Simulation summary

Ba₂CdIrO₆ in #225; r²SCAN; hull distance: 0.0 meV/atom; cohesive energy per atom: 4.87 eV per atom; ρ: 7.76 g/cm3; formation enthalpy with spin-orbit coupling: -1.947 eV per atom
Na₂Co(NO₃)₄ in #14; r2SCAN+U; hull distance: 0.0 meV/atom; ρ: 2.43 g/cm3
KCaScCl₆ in #163; r2SCAN+rVV10; hull distance: 4 meV/atom; cohesive energy per atom: 4.27 eV per atom; ρ: 2.15 g/cm3
Ba11P10 in Immm; r2SCAN+rVV10; hull distance: 16 meV/atom; cohesive energy per atom: 4.10 eV per atom; ρ: 4.67 g/cm3
BaBS3 in P1; r2SCAN+rVV10; hull distance: 97 meV/atom; cohesive energy per atom: 4.79 eV per atom; ρ: 3.23 g/cm3
Cu₂HfTe₂Se in #12; r²SCAN; hull distance: 32 meV/atom; cohesive energy per atom: 4.19 eV per atom; ρ: 7.31 g/cm3; formation enthalpy with spin-orbit coupling: -0.647 eV per atom
IrSi3As2 in P1; r²SCAN; hull distance: 75 meV/atom; cohesive energy per atom: 4.78 eV per atom; ρ: 6.52 g/cm3; formation enthalpy with spin-orbit coupling: -0.294 eV per atom
C₁₆H₁₈ in #15; r2SCAN+rVV10; hull distance: 96 meV/atom; cohesive energy per atom: 4.94 eV per atom; ρ: 1.23 g/cm3
CeFeW3O12 in P-1; r2SCAN+U; hull distance: 5 meV/atom; ρ: 6.84 g/cm3
Zn3O(SO4)2 in Cmcm; r²SCAN; hull distance: 7 meV/atom; cohesive energy per atom: 4.13 eV per atom; ρ: 3.88 g/cm3
Tl₉BiTe₆ in #87; r2SCAN+rVV10; hull distance: 0.0 meV/atom; cohesive energy per atom: 2.78 eV per atom; ρ: 9.00 g/cm3; formation enthalpy with spin-orbit coupling: -0.294 eV per atom
C₆H₁₀Br₂N₂ in #14; r2SCAN+rVV10; hull distance: 152 meV/atom; cohesive energy per atom: 4.35 eV per atom; ρ: 1.98 g/cm3